| crystal | symmetry | theory | unit cell volume [Å³] | number of formula units Z | volume per atom [Å³] |
|---|---|---|---|---|---|
| Fe-Co-Mn compound Fe3Co2Mn | P-3m1 | MEAM (force field) | 70.25 | 1 | 11.71 |